Compound  Space group  Case  Theory  Remark  Result
Zr2O(PO4)2  Cmce  electrons  HSE06 + SOC  -  highest power factor over relaxation time (300 K) 19 ×10¹⁰ W/(m K² s); highest power factor over relaxation time (600 K) 27 ×10¹⁰ W/(m K² s); highest power factor over relaxation time (900 K) 27 ×10¹⁰ W/(m K² s)
triclinic In₂(C₂O₄)(SeO₃)₂·4H₂O  P1̄  mobile holes (h⁺)  HSE06 + SOC  -  highest power factor over relaxation time (300 K) 8.1 ×10¹⁰ W/(m K² s); highest power factor over relaxation time (600 K) 14 ×10¹⁰ W/(m K² s); highest power factor over relaxation time (900 K) 16 ×10¹⁰ W/(m K² s)
triclinic CdSnGeAsP  P1  free carriers (electrons)  HSE06 + SOC  -  highest power factor over relaxation time (with a coefficient of at least 100 microvolt per K, 300 K) 5.9 ×10¹⁰ W/(m K² s); highest power factor over relaxation time (with a coefficient of at least 100 microvolt per K, 600 K) 24 ×10¹⁰ W/(m K² s)
tetragonal Ba₃GeO₅  I4/mcm  free carriers (electrons)  r²SCAN + SOC  -  highest power factor over relaxation time (300 K) 16 ×10¹⁰ W/(m K² s); highest power factor over relaxation time (600 K) 30 ×10¹⁰ W/(m K² s); highest power factor over relaxation time (900 K) 37 ×10¹⁰ W/(m K² s)
Na2UTeO7  Ama2  electrons  r²SCAN + SOC  The electrons are so heavy that they may hop rather than move in bands, which the calculation assumes  highest power factor over relaxation time (300 K) 1.4 ×10¹⁰ W/(m K² s); highest power factor over relaxation time (600 K) 0.99 ×10¹⁰ W/(m K² s); highest power factor over relaxation time (900 K) 0.91 ×10¹⁰ W/(m K² s)
SrLaAgSe2S  Cmcm  electrons  r²SCAN + SOC  -  highest power factor over relaxation time (300 K) 4.2 ×10¹⁰ W/(m K² s); highest power factor over relaxation time (600 K) 12 ×10¹⁰ W/(m K² s); highest power factor over relaxation time (900 K) 21 ×10¹⁰ W/(m K² s)
monoclinic La₂ScInO₆ (lanthanum scandium indium oxide)  P2₁/c  free carriers (electrons)  HSE06 + SOC  -  highest power factor over relaxation time (with a coefficient of at least 100 microvolt per K, 300 K) 6.5 ×10¹⁰ W/(m K² s)
triclinic In₂O(PO₄)  P1̄  mobile holes (h⁺)  HSE06 + SOC  -  highest power factor over relaxation time (300 K) 11 ×10¹⁰ W/(m K² s); highest power factor over relaxation time (600 K) 17 ×10¹⁰ W/(m K² s); highest power factor over relaxation time (900 K) 19 ×10¹⁰ W/(m K² s)